DFT results

According to DFT-r2SCAN, K2PdH6 (space group Fm-3m) has a Pd–H nearest-neighbor distance of 1.63 Å and a K–H nearest-neighbor distance of 2.90 Å.